With PBEsol, with the gap widened to HSE06's, we obtain for Na1 O2 Pr1 (No. 141) (remark: 4f levels left out) an ε<sub>∞</sub> (scissor-corrected to the HSE06 gap) of 3.5 and a total (electronic + ionic) dielectric constant with the gap shifted to that of HSE06 of 20.4. With PBEsol, with the gap widened to HSE06's, we obtain for CdIn<sub>2</sub>S<sub>4</sub> (cadmium indium sulfide) (No. 227) an ε<sub>∞</sub> (scissor-corrected to the HSE06 gap) of 6.3 and a total (electronic + ionic) dielectric constant with the gap shifted to that of HSE06 of 12.8. Calculations on Cs1 Nd1 O2 (No. 194) (carriers: electrons) with PBEsol, with the gap widened to HSE06's (remark: 4f levels left out) yield an ε<sub>∞</sub> (scissor-corrected to the HSE06 gap) of 3.8 and a total (electronic + ionic) dielectric constant with the gap shifted to that of HSE06 of 24.3. With PBEsol, with the gap widened to HSE06's, we obtain for 1T-platinum(IV) sulfide (No. 164) (carriers: holes) an ε<sub>∞</sub> (scissor-corrected to the HSE06 gap) of 13.8 and a total (electronic + ionic) dielectric constant with the gap shifted to that of HSE06 of 14.9.